tetragonal TiAg2In in P4mm was studied in HSE06, where its lowest optical phonon frequency at Γ (imaginary shown as negative) equals 77.90 cm⁻¹.
monoclinic Cd3ZnSe3Te in Cm (+0.75% uniaxial deformation along [100]) was studied in HSE06, where its lowest optical phonon frequency at Γ (imaginary shown as negative) equals 33.38 cm⁻¹.
Within SevenNet-0 (machine-learned potential), Hf2V2W3 in R-3m is found to have a lowest optical phonon frequency at Γ (imaginary shown as negative) of 36.74 cm⁻¹.
B19 MoIr in Pmma was studied in HSEsol, where its lowest optical phonon frequency at Γ (imaginary shown as negative) equals 39.79 cm⁻¹.
tetragonal BaMgRh2N2 in P4/mmm was studied in PBEsol, where its lowest optical phonon frequency at Γ (imaginary shown as negative) equals -102.7 cm⁻¹.
orthorhombic Sc2TiO5 in Cmc21 was studied in r2SCAN, where its lowest optical phonon frequency at Γ (imaginary shown as negative) equals 45.77 cm⁻¹.
W3MoN4 in P-6m2 was studied in PET-OMAD-S (machine-learned potential), where its lowest optical phonon frequency at Γ (imaginary shown as negative) equals 105.7 cm⁻¹.
Within HISS, rhombohedral AgTaCl6 in R-3 (1 GPa) is found to have a lowest optical phonon frequency at Γ (imaginary shown as negative) of 44.34 cm⁻¹.
Within PET-OMat-S (machine-learned potential), MgIr2Sn2 in P-3m1 is found to have a lowest optical phonon frequency at Γ (imaginary shown as negative) of 72.83 cm⁻¹.
Within PBEsol, tetragonal Al3P2Bi in P-4m2 is found to have a lowest optical phonon frequency at Γ (imaginary shown as negative) of 26.33 cm⁻¹, an average lattice thermal conductivity at 300 K of 9.034 W/m·K, a κL perpendicular to c at 300 K of 12.42 W/m·K, a c-axis lattice thermal conductivity at 300 K of 2.255 W/m·K and an average κL at 300 K (isotopically pure) of 9.034 W/m·K.
orthorhombic FeAu3 in Pmmn was studied in PET-OMat-S (machine-learned potential), where its lowest optical phonon frequency at Γ (imaginary shown as negative) equals 41.71 cm⁻¹.
tetragonal Ti4MoCo3 in P4/mmm was studied in HSE06, where its lowest optical phonon frequency at Γ (imaginary shown as negative) equals 75.07 cm⁻¹.
monoclinic Re3S5Te in Cm was studied in rVV10, where its lowest optical phonon frequency at Γ (imaginary shown as negative) equals -66.51 cm⁻¹.
CuAl2-type In2Cu (+3% [001]/[100] shear strain) was studied in HISS, where its lowest optical phonon frequency at Γ (imaginary shown as negative) equals 69.42 cm⁻¹.
Within PET-OMat-S (machine-learned potential), tetragonal Ti3MoCu2 in P4/mmm is found to have a lowest optical phonon frequency at Γ (imaginary shown as negative) of 90.09 cm⁻¹.
InAl2As3 in I-4m2 (on the lattice of InAl2P3) was studied in MACE-MPA-0 (machine-learned potential), where its lowest optical phonon frequency at Γ (imaginary shown as negative) equals 54.86 cm⁻¹.
tetragonal CuAl3P2Se2 in P-4m2 (+2% (001) biaxial strain) was studied in PBEsol, where its lowest optical phonon frequency at Γ (imaginary shown as negative) equals 60.38 cm⁻¹.
Within PBEsol, A15 V3Sn is found to have a lowest optical phonon frequency at Γ (imaginary shown as negative) of 92.44 cm⁻¹.
Within HSE06, rhombohedral InCu2Sb in R-3m (remark: doubtful: it relaxed to a cell whose proportions differ from the given one's by over 8%) is found to have a lowest optical phonon frequency at Γ (imaginary shown as negative) of 58.74 cm⁻¹.
C28H16S2 in P21/c (at 6 GPa) was studied in r2SCAN+D3(BJ), where its lowest optical phonon frequency at Γ (imaginary shown as negative) equals 38.97 cm⁻¹.
cubic InSnP in F-43m was studied in r2SCAN (remark: doubtful), where its lowest optical phonon frequency at Γ (imaginary shown as negative) equals -87.84 cm⁻¹.
trigonal Au3InBi in P3m1 was studied in PET-OMat-S (machine-learned potential), where its lowest optical phonon frequency at Γ (imaginary shown as negative) equals 27.58 cm⁻¹.
Within PBEsol, triclinic KGe2H3O5 in P1 is found to have a lowest optical phonon frequency at Γ (imaginary shown as negative) of 51.44 cm⁻¹, a one-third of the trace of the high-frequency dielectric tensor of 2.907 and a static refractive index n(0) averaged over directions of 1.705.
rhombohedral In3Ga2AsSb4 in R3m (at the lattice parameters of In3Al2AsSb4) was studied in PET-MAD-S 1.6 (machine-learned potential), where its lowest optical phonon frequency at Γ (imaginary shown as negative) equals 29.06 cm⁻¹.
Within PBEsol, GaAl2PAs2 in P3m1 is found to have a lowest optical phonon frequency at Γ (imaginary shown as negative) of 60.91 cm⁻¹, an average lattice thermal conductivity at 300 K of 30.46 W/m·K, a κL perpendicular to c at 300 K of 34.56 W/m·K, a c-axis lattice thermal conductivity at 300 K of 22.26 W/m·K and an average κL at 300 K (isotopically pure) of 30.78 W/m·K.
cubic MgNbCu2 in Fm-3m was studied in HISS, where its lowest optical phonon frequency at Γ (imaginary shown as negative) equals 137.9 cm⁻¹.
tetragonal SrMgHgN2 in I4mm was studied in MACE-MPA-0 (machine-learned potential), where its lowest optical phonon frequency at Γ (imaginary shown as negative) equals -201.0 cm⁻¹.
Within PBEsol, CrB-type YSi in Cmcm is found to have a lowest optical phonon frequency at Γ (imaginary shown as negative) of 151.1 cm⁻¹.
Within BLYP, monoclinic AuGeAs2 in C2/m (20 GPa) is found to have a lowest optical phonon frequency at Γ (imaginary shown as negative) of 59.94 cm⁻¹.
LiYNiSn in F-43m was studied in PET-OMat-S (machine-learned potential), where its lowest optical phonon frequency at Γ (imaginary shown as negative) equals 140.7 cm⁻¹.
monoclinic AuP2 in P21/c was studied in PET-MAD-S 1.6 (machine-learned potential), where its lowest optical phonon frequency at Γ (imaginary shown as negative) equals 44.29 cm⁻¹, its average lattice thermal conductivity at 300 K equals 3.340 W/m·K and its average κL at 300 K (isotopically pure) equals 3.340 W/m·K.
Within PBEsol, vacancy-ordered double perovskite Rb2SnCl6 is found to have a lowest optical phonon frequency at Γ (imaginary shown as negative) of 18.77 cm⁻¹.